DFT results

According to TM, IrMnTe (F-43m, #216) has a M_tot of 4.00 μB per formula unit. According to r2SCAN+D4, GaCl (Cmcm) has a M_tot of 0.00 μB per formula unit. According to r²SCAN, Ca3YGeSi5 (Amm2) has a M_tot of 0.00 μB per formula unit. At the r2SCAN+rVV10 level, ZnHg2Cl4 (Pnma, #62) shows a M_tot of 0.00 μB per formula unit. According to r2SCAN+rVV10, ThPb (I41/amd) has a M_tot of 0.00 μB per formula unit. At the r²SCAN level, Pd3Y6La (Cmc21, #36) shows a M_tot of 0.00 μB per formula unit. At the r2SCAN+D4 level, NaV2O5 (Pmmn) (remark: in its own antiferromagnetic order) shows a M_tot of 0.00 μB per formula unit. At the r2SCAN+U level, TaScMn2O6 (R3, #146) shows a M_tot of 0.00 μB per formula unit. According to GGA-PBE, EuSr3S4 (Pm-3m, #221) has a M_tot of 7.00 μB per formula unit. At the r2SCAN+rVV10 level, PbMg2SiAs4 (I-4, #82) shows a M_tot of 0.00 μB per formula unit. According to r²SCAN, PdRu3Ti4 (Pmmm, #47) has a M_tot of 0.00 μB per formula unit. According to r²SCAN, Cr3B2 (P4/mbm, #127) has a M_tot of 0.00 μB per formula unit. According to r²SCAN, BiNb5O15 (P-1) has a M_tot of 0.00 μB per formula unit. According to r²SCAN, FeNi2Te3 (R-3c) (remark: another spin order may be lower) has a M_tot of 2.36 μB per formula unit. At the GGA-PBEsol level, GaZnCr4 (P4/nmm, #129) (remark: not the ground state; doubtful) shows a M_tot of 0.05 μB per formula unit. At the LDA+SOC level, VNb2S6 (P-31m, #162) (remark: another spin order may be lower) shows a M_tot of 1.07 μB per formula unit. According to r²SCAN, Sn4In (P6/mmm, #191) has a M_tot of 0.00 μB per formula unit. At the revPBE level, Ni5Pt3IrFe3 (Pmmm, #47) (remark: another spin order may be lower) shows a M_tot of 13.73 μB per formula unit. According to HSE, BeGeN2 (I-42d, #122) has a M_tot of 0.00 μB per formula unit. According to r²SCAN, CdPd2ScY4 (I4/mcm, #140) has a M_tot of 0.97 μB per formula unit. According to r²SCAN, AlCrTi4C2 (P-6m2, #187) (remark: another spin order may be lower) has a M_tot of 2.25 μB per formula unit. At the r²SCAN level, ThOCN2 (C2/m, #12) shows a M_tot of 0.00 μB per formula unit. At the r²SCAN level, Pb2GaCo3 (P6/mmm, #191) shows a M_tot of 4.83 μB per formula unit. According to GGA-PBEsol, PtRuV2 (Cmmm, #65) has a M_tot of 0.00 μB per formula unit.